DFT results

At the DFT (r2SCAN) level, the (110) surface of Hf<sub>2</sub>FeCu (space group Fm-3m) (4.5 Å thick) shows a surface energy of 1.91 J/m2.
Experiment gives Sr2DySbO6 (tetragonal) a static permittivity of 11.1 (at 1 MHz). According to DFT (r2SCAN), double perovskite Sr<sub>2</sub>DySbO<sub>6</sub> has a static dielectric constant of 16.8.
According to r2SCAN with HSE06 band edges, O vacancy in YBS3O12 (space group C2/c) (site 8f at 0.15 0.15 0.32) (remark: further charges may be stable) has a zero phonon line (electron capture at charge +1) of 5.87 eV, a relaxation energy (electron capture at charge +1) of 2.01 eV, a mean phonon energy (electron capture at charge +1) of 92 meV, a lower bound on the Huang Rhys factor (electron capture at charge +1) of 21.8, a classical barrier to nonradiative capture (electron capture at charge +1) of 1.84 eV and an emission peak if radiative (electron capture at charge +1) of 3.85 eV.
According to DFT (r2SCAN), Rh<sub>2</sub>IrPd (space group R-3m) has an interband ε2 (3 eV) of 15 and an interband ε2 (5 eV) of 4.2.